Computed values

* Al3Cu2NiSc2Ti (#38): DFT (r2SCAN) plasma energy ħω_p 2.80 eV, square root of the mean-square Fermi velocity 3.11 ×10⁵ m/s, product of electrical resistivity ρ and carrier mean free path λ 20.5 ×10⁻¹⁶ Ω m², lowest free-carrier plasma energy 1.26 eV, plasma frequency along the direction where it is highest 4.36 eV, ρλ along the most favorable axis 9.11 ×10⁻¹⁶ Ω m²
* CrMo5Nb6 (#71): DFT (r2SCAN) plasma energy ħω_p 4.58 eV, square root of the mean-square Fermi velocity 4.62 ×10⁵ m/s, product of electrical resistivity ρ and carrier mean free path λ 11.9 ×10⁻¹⁶ Ω m², lowest free-carrier plasma energy 4.28 eV, plasma frequency along the direction where it is highest 4.83 eV, ρλ along the most favorable axis 10.8 ×10⁻¹⁶ Ω m²
* Ir3Mo3Rh2 (#71): DFT (r2SCAN) plasma energy ħω_p 5.73 eV, square root of the mean-square Fermi velocity 5.09 ×10⁵ m/s, product of electrical resistivity ρ and carrier mean free path λ 8.50 ×10⁻¹⁶ Ω m², lowest free-carrier plasma energy 4.79 eV, plasma frequency along the direction where it is highest 6.53 eV, ρλ along the most favorable axis 6.36 ×10⁻¹⁶ Ω m²
* BaHfIr (#129): DFT (r2SCAN) plasma energy ħω_p 2.49 eV, square root of the mean-square Fermi velocity 3.19 ×10⁵ m/s, product of electrical resistivity ρ and carrier mean free path λ 26.5 ×10⁻¹⁶ Ω m², lowest free-carrier plasma energy 1.37 eV, plasma frequency along the direction where it is highest 2.90 eV, ρλ along the most favorable axis 19.5 ×10⁻¹⁶ Ω m²
* La5NiSn2 (#55): DFT (r2SCAN) plasma energy ħω_p 1.70 eV, square root of the mean-square Fermi velocity 2.35 ×10⁵ m/s, product of electrical resistivity ρ and carrier mean free path λ 42.7 ×10⁻¹⁶ Ω m², lowest free-carrier plasma energy 1.05 eV, plasma frequency along the direction where it is highest 2.49 eV, ρλ along the most favorable axis 21.7 ×10⁻¹⁶ Ω m²
* Sr3Pd7Au2 (R-3m): DFT (r2SCAN) plasma energy ħω_p 2.84 eV, square root of the mean-square Fermi velocity 3.81 ×10⁵ m/s, product of electrical resistivity ρ and carrier mean free path λ 25.2 ×10⁻¹⁶ Ω m², lowest free-carrier plasma energy 2.70 eV, plasma frequency along the direction where it is highest 2.91 eV, ρλ along the most favorable axis 23.6 ×10⁻¹⁶ Ω m²
* Sc3Ga (Immm): DFT (r2SCAN) plasma energy ħω_p 3.30 eV, square root of the mean-square Fermi velocity 3.21 ×10⁵ m/s, product of electrical resistivity ρ and carrier mean free path λ 15.4 ×10⁻¹⁶ Ω m², lowest free-carrier plasma energy 2.89 eV, plasma frequency along the direction where it is highest 3.57 eV, ρλ along the most favorable axis 14.0 ×10⁻¹⁶ Ω m²
* Ca6AgAl2 (Immm): DFT (r2SCAN) plasma energy ħω_p 2.21 eV, square root of the mean-square Fermi velocity 2.65 ×10⁵ m/s, product of electrical resistivity ρ and carrier mean free path λ 30.4 ×10⁻¹⁶ Ω m², lowest free-carrier plasma energy 1.70 eV, plasma frequency along the direction where it is highest 2.61 eV, ρλ along the most favorable axis 24.0 ×10⁻¹⁶ Ω m²
* Cd3In (Pm-3m): DFT (r2SCAN) plasma energy ħω_p 9.47 eV, square root of the mean-square Fermi velocity 15.5 ×10⁵ m/s, product of electrical resistivity ρ and carrier mean free path λ 8.67 ×10⁻¹⁶ Ω m²
* CeNiRu2B2 (Cmmm): DFT (r2SCAN) plasma energy ħω_p 3.37 eV, square root of the mean-square Fermi velocity 2.95 ×10⁵ m/s, product of electrical resistivity ρ and carrier mean free path λ 16.7 ×10⁻¹⁶ Ω m², lowest free-carrier plasma energy 2.93 eV, plasma frequency along the direction where it is highest 3.86 eV, ρλ along the most favorable axis 11.7 ×10⁻¹⁶ Ω m²
* CrP2RhSr (#119): DFT (r2SCAN) plasma energy ħω_p 3.16 eV, square root of the mean-square Fermi velocity 4.59 ×10⁵ m/s, product of electrical resistivity ρ and carrier mean free path λ 23.1 ×10⁻¹⁶ Ω m², lowest free-carrier plasma energy 2.26 eV, plasma frequency along the direction where it is highest 3.53 eV, ρλ along the most favorable axis 19.1 ×10⁻¹⁶ Ω m²
* Ce2N4U (#55): DFT (r2SCAN) plasma energy ħω_p 0.97 eV, square root of the mean-square Fermi velocity 0.82 ×10⁵ m/s, product of electrical resistivity ρ and carrier mean free path λ 45.0 ×10⁻¹⁶ Ω m², lowest free-carrier plasma energy 0.69 eV, plasma frequency along the direction where it is highest 1.34 eV, ρλ along the most favorable axis 24.2 ×10⁻¹⁶ Ω m²
* LiCrAsO (Pmma): DFT (r2SCAN) plasma energy ħω_p 1.02 eV, square root of the mean-square Fermi velocity 3.09 ×10⁵ m/s, product of electrical resistivity ρ and carrier mean free path λ 180 ×10⁻¹⁶ Ω m², lowest free-carrier plasma energy 0.60 eV, plasma frequency along the direction where it is highest 1.41 eV, ρλ along the most favorable axis 111 ×10⁻¹⁶ Ω m²
* La3CoSb (Pm-3m): r2SCAN+rVV10 plasma energy ħω_p 2.82 eV, square root of the mean-square Fermi velocity 3.55 ×10⁵ m/s, product of electrical resistivity ρ and carrier mean free path λ 25.2 ×10⁻¹⁶ Ω m²
* MgTi4Se8 (C2/m): DFT (r2SCAN) plasma energy ħω_p 1.69 eV, square root of the mean-square Fermi velocity 2.17 ×10⁵ m/s, product of electrical resistivity ρ and carrier mean free path λ 41.0 ×10⁻¹⁶ Ω m², lowest free-carrier plasma energy 0.61 eV, plasma frequency along the direction where it is highest 2.16 eV, ρλ along the most favorable axis 26.6 ×10⁻¹⁶ Ω m²
* CaIr2LaZn (#44): DFT (r2SCAN) plasma energy ħω_p 3.35 eV, square root of the mean-square Fermi velocity 4.82 ×10⁵ m/s, product of electrical resistivity ρ and carrier mean free path λ 22.1 ×10⁻¹⁶ Ω m², lowest free-carrier plasma energy 2.98 eV, plasma frequency along the direction where it is highest 3.77 eV, ρλ along the most favorable axis 16.9 ×10⁻¹⁶ Ω m²